tetragonal Hg2Sr3 (P4/mbm) | r2SCAN | absorption cross section per particle volume (C_abs/V) for a small sphere immersed in water, 400 to 700 nm 63 μm²/μm³ | absorption cross section per particle volume (C_abs/V) for a small sphere immersed in water, 700 to 1350 nm 5.0 μm²/μm³
HfZrCo2 (Fm-3m) | r2SCAN | absorption cross section per particle volume (C_abs/V) for a small sphere immersed in water, 400 to 700 nm 10 μm²/μm³ | absorption cross section per particle volume (C_abs/V) for a small sphere immersed in water, 700 to 1350 nm 7.6 μm²/μm³
monoclinic MoHS (P21/m) | r2SCAN+rVV10 | absorption cross section per particle volume (C_abs/V) for a small sphere immersed in water, 400 to 700 nm 8.3 μm²/μm³ | absorption cross section per particle volume (C_abs/V) for a small sphere immersed in water, 700 to 1350 nm 6.3 μm²/μm³
HfZrNi2 (Amm2) | r2SCAN | absorption cross section per particle volume (C_abs/V) for a small sphere immersed in water, 400 to 700 nm 14 μm²/μm³ | absorption cross section per particle volume (C_abs/V) for a small sphere immersed in water, 700 to 1350 nm 5.0 μm²/μm³
orthorhombic AuPd3B (Amm2) | r2SCAN | absorption cross section per particle volume (C_abs/V) for a small sphere immersed in water, 400 to 700 nm 23 μm²/μm³ | absorption cross section per particle volume (C_abs/V) for a small sphere immersed in water, 700 to 1350 nm 6.3 μm²/μm³
hexagonal Ni6TaHf (P-6m2) | r2SCAN | absorption cross section per particle volume (C_abs/V) for a small sphere immersed in water, 400 to 700 nm 9.1 μm²/μm³ | absorption cross section per particle volume (C_abs/V) for a small sphere immersed in water, 700 to 1350 nm 2.5 μm²/μm³
tetragonal SnGa9Y2 (P4/mmm) | r2SCAN | absorption cross section per particle volume (C_abs/V) for a small sphere immersed in water, 400 to 700 nm 7.0 μm²/μm³ | absorption cross section per particle volume (C_abs/V) for a small sphere immersed in water, 700 to 1350 nm 1.7 μm²/μm³
tetragonal tetraberyllium boride (P4/nmm) | r2SCAN | absorption cross section per particle volume (C_abs/V) for a small sphere immersed in water, 400 to 700 nm 21 μm²/μm³ | absorption cross section per particle volume (C_abs/V) for a small sphere immersed in water, 700 to 1350 nm 6.6 μm²/μm³
Y4Rh7P6 (Im-3m) | r2SCAN | absorption cross section per particle volume (C_abs/V) for a small sphere immersed in water, 400 to 700 nm 16 μm²/μm³ | absorption cross section per particle volume (C_abs/V) for a small sphere immersed in water, 700 to 1350 nm 5.1 μm²/μm³
orthorhombic InZrPt2 (Pmmn) | r2SCAN | absorption cross section per particle volume (C_abs/V) for a small sphere immersed in water, 400 to 700 nm 14 μm²/μm³ | absorption cross section per particle volume (C_abs/V) for a small sphere immersed in water, 700 to 1350 nm 5.7 μm²/μm³
tetragonal SnIn2Pd9 (P4/mmm) | r2SCAN | absorption cross section per particle volume (C_abs/V) for a small sphere immersed in water, 400 to 700 nm 15 μm²/μm³ | absorption cross section per particle volume (C_abs/V) for a small sphere immersed in water, 700 to 1350 nm 3.7 μm²/μm³
hexagonal IrHf6Te2 (P-62m) | r2SCAN | absorption cross section per particle volume (C_abs/V) for a small sphere immersed in water, 400 to 700 nm 13 μm²/μm³ | absorption cross section per particle volume (C_abs/V) for a small sphere immersed in water, 700 to 1350 nm 3.9 μm²/μm³